DFT results

Q: What does HSE06, as a correction to r²SCAN+rVV10 give for a (1 0 2)-oriented Bi4MnFe3O12 surface (space group #1) (remark: from the mean of two faces 0.7 eV apart)?
A: The surface ionisation energy by HSE06 is 5.37 eV and the surface electron affinity by HSE06 at the most stable face is 2.76 eV.